r2SCAN+U+rVV10 run on CaMn5Br12 in C2/m finished: formation energy from the elements = -1.4 eV per atom